trigonal GeO2(10-10) deposited on face-centered cubic Pt(111) / r2SCAN+rVV10 (remark: this method missed its lab check) / electronic permittivity of the film along the normal: 2.99
amorphous SiO2 deposited on Ge(100), slab 1 of 3 / r2SCAN+rVV10 (remark: not checked against measurements) / electronic permittivity of the film along the normal: 2.27